1. Na3Zn2RhO6 [C2/m]: r²SCAN energy above hull 15 meV/atom, cohesive energy 3.85 eV/atom, states at Fermi level 0.19 per eV per atom, unenhanced Sommerfeld coefficient 5.5 mJ/(mol K²), density 5.16 g/cm³
2. TaNiRu [Cm]: r²SCAN energy above hull 73 meV/atom, cohesive energy 6.61 eV/atom, states at Fermi level 0.62 per eV per atom, unenhanced Sommerfeld coefficient 4.41 mJ/(mol K²), density 13.5 g/cm³, formation energy with spin-orbit coupling -0.310 eV/atom